r2SCAN run on Ta6S (C2/c) finished: ħω_p (intraband, unscreened) = 1.51 eV, lowest bare plasma energy over all polarisations = 1.38 eV, lowest plasmon energy = 22.21 eV, solar absorptivity of the opaque material = 42 %, visible light transmittance of a 10 nm film = 17 %, spectral width of the indefinite-permittivity range = 0.00 eV
r2SCAN+U shifted to the HSE06 gap run on MoGaSr4O8 (#65) finished: zero-frequency electronic refractive index = 2.07, high-frequency dielectric constant = 4.29, index of refraction at 589 nm = 2.16, Δn(λ → ∞) = 0.030, birefringence (λ = 589 nm) = 0.059, lowest photon energy with direct absorption coefficient α_dir ≥ 1 μm⁻¹ = 2.31 eV